Calculated properties

According to BEEF-vdW, strontium copper oxide (Sr2Cu3O5) (Immm) has a density of states within about 0.2 eV of the Fermi level of 0.462 states/eV per atom. At the PBEsol+SOC level, Mg2TiNbO6 (R3) shows a density of states within about 0.2 eV of the Fermi level of 0.426 states/eV per atom, a largest spin moment on one atom of 0.478 μB and a largest orbital moment on one atom, in size of 0.030 μB. According to MS-PBEl, Cu2HgGeSe2Te2 (C2) has a density of states within about 0.2 eV of the Fermi level of 0.050 states/eV per atom. According to TM, intermetallic In4Bi (P-3m1) has a density of states within about 0.2 eV of the Fermi level of 0.435 states/eV per atom.